With rev-vdW-DF2, we obtain for ScPdSn (space group F$\bar{4}$3m) a lowest optical-branch frequency at the BZ center (negative for an imaginary mode) of 149.4 cm⁻¹.
With r²SCAN shifted to the HSE06 gap + spin-orbit coupling, we obtain for CsKSrI$_{4}$ (space group I4mm) an ordinary refractive index at 589 nm of 1.78 and a refractive index n$_{c}$ at 589 nm of 1.80.
Calculations on ZnAlAsS (space group R3m) with r²SCAN + spin-orbit coupling yield an undoped conductivity σ divided by scattering time τ at 900 K of 8.2e-05 ×10¹⁸ per Ω m s.
With DFT-r2SCAN, we obtain for Mg6AlSn (space group Amm2) a mean Mg Bader volume of 10.1 Å3, a mean Al Bader volume of 43.1 Å3 and a mean Sn Bader volume of 48.2 Å3.
With r²SCAN+rVV10, we obtain for KTlPb$_{2}$Cl$_{6}$ (space group R3) a mean K Bader volume of 21.9 Å3, a mean Tl Bader volume of 34.8 Å3, a mean Pb Bader volume of 24.9 Å3 and a mean Cl Bader volume of 34.8 Å3.
With r²SCAN+rVV10, we obtain for Ca$_{4}$Sb$_{2}$O(001) grown on Rb$_{2}$SnCl$_{6}$(100) an interface separation energy of 0.19 J m⁻², a d$_{min}$ (film–substrate) of 2.86 angstrom and an interfacial dipole energy of 0.86 eV.
With DFT-PBEsol, we obtain for Ba$_{2}$Fe$_{3}$IrAs$_{4}$ (space group C222) a cell volume per atom of 19.4 Å³ per atom.
Calculations on L12 PdCu3 (space group Pm-3m) with vdW-DF2 yield a formation enthalpy of -0.10 eV per atom.
Calculations on ZrS (space group P4/nmm) (at 300 K) with DFT-r2SCAN (remark: metallic, and in good metals electrons carry most of the heat; the lattice part leaves out scattering by electrons, so may be too high) yield an intragranular κ$_{lat}$ along the a axis (grain size 100 nm) of 7.0 W/m·K, a b-axis lattice thermal conductivity of a single 100 nm grain of 7.0 W/m·K and an intragranular κ$_{lat}$ along the c axis (grain size 100 nm) of 1.6 W/m·K.
With r²SCAN+SOC, we obtain for Si$_{5}$C (space group P$\bar{6}$m2) an average DOS within approximately ±0.4 eV of the Fermi level of 0.107 states/eV per atom.
Calculations on the (101) surface of CuGaTeS (space group I212121) with HSE06, as a correction to r²SCAN+rVV10 (remark: from the mean of two faces 0.4 eV apart) yield a surface IP (HSE06) of 5.47 eV and a HSE06 electron affinity of the most stable surface of 4.12 eV.
Calculations on In$_{5}$AlN$_{4}$P$_{2}$ (space group P3m1) (+2% uniaxial strain along [11-20]) with PET-OMat-S (machine-learned potential) yield a cell volume per atom of 18.3 Å³ per atom.
With Meep, on r²SCAN with the gap of HSE06, we obtain for BaZnOS (space group Cmcm) a flat-lens zone efficiency η under 532 nm illumination of 39.3 %.
Calculations on Li$_{4}$MnCr$_{3}$(PO$_{4}$)$_{4}$ (space group Pm) with r²SCAN+U yield a formation energy relative to the convex hull of 35 meV per atom and a crystal density of 3.44 g/cm3.
With DFT-r2SCAN, we obtain for TaCu$_{5}$ (space group P$\bar{6}$2m) a crystal density of 10.93 g/cm3, a mean NN distance of 2.576 angstrom, a unit-cell parameter a of 4.489 angstrom, a cell parameter along the c axis of 4.344 angstrom and an average Cu-site bond length (12 nearest neighbors) of 2.613 angstrom.
Calculations on Na$_{5}$HF$_{4}$ (space group C2/m) with DFT-r2SCAN yield a cell volume per atom of 12.2 Å³ per atom.
Calculations on the GdNiP(10$\bar{1}$4) surface (space group P6$_{3}$/mmc) (outermost layer NiP, subsurface 2 Gd) with DFT-r2SCAN yield a shift of the outer Ni atoms toward the vacuum, relative to the slab midplane of -0.21 angstrom and a shift of the outer P atoms toward the vacuum, relative to the slab midplane of -0.16 angstrom.
Calculations on ZrVCu$_{2}$Sn$_{4}$ (space group P4mm) (on the lattice of ZrVCu2Ge4) with WC yield an average DOS within approximately ±0.2 eV of the Fermi level of 0.278 states/eV per atom.
Calculations on Li$_{6}$GeBr$_{8}$ (space group Fm$\bar{3}$m) with DFT-r2SCAN yield an electron DOS effective mass of 1.5 m₀, an effective density of states for electrons at T = 300 K of 4.4e+19 cm^-3, an energy separation between the two lowest conduction bands of 0.78 eV, an effective mass of holes of 1.8 m₀, a hole density-of-states effective mass of 7.1 m₀ and a valence-band effective DOS at 300 K of 4.7e+20 cm^-3.
Calculations on TmCoGe$_{2}$ (space group Cmcm) with DFT-r2SCAN yield a thulium 5d density of states at the Fermi energy per eV per thulium atom of 0.41, a cobalt 3d density of states at the Fermi energy per eV per cobalt atom of 0.68, a germanium 4s density of states at the Fermi energy per eV per germanium atom of 0.031 and a germanium 4p density of states at the Fermi energy per eV per germanium atom of 0.19.
Calculations on Mg$_{3}$Au$_{8}$ (space group C2/m) with DFT-r2SCAN yield a (ρλ)_max (worst transport axis) of 15.1 ×10⁻¹⁶ Ω m².
With DFT-r2SCAN, we obtain for Cu$_{2}$CoTiS$_{4}$ (space group I$\bar{4}$2m) a cell volume per atom of 18.5 Å³ per atom.
Calculations on HgCd$_{2}$SSe$_{2}$ (space group Cm) with DFT (LDA) yield a VRH shear modulus G of 16.32 GPa, a Young's modulus (Voigt–Reuss–Hill average) of 44.82 GPa, a polycrystalline Poisson's ratio ν (Hill average) of 0.373, a longitudinal sound velocity v$_{l}$ (polycrystalline) of 3.550 km s⁻¹, a speed of sound (shear waves, polycrystal) of 1.597 km s⁻¹ and a Debye temperature derived from elastic moduli of 179.6 K.
Calculations on CaAlSiN$_{3}$ (space group P2$_{1}$) (at 300 K) with DFT-r2SCAN yield an intragranular κ$_{lat}$ along the a axis (grain size 100 nm) of 8.0 W/m·K, a b-axis lattice thermal conductivity of a single 100 nm grain of 11 W/m·K and an intragranular κ$_{lat}$ along the c axis (grain size 100 nm) of 8.8 W/m·K.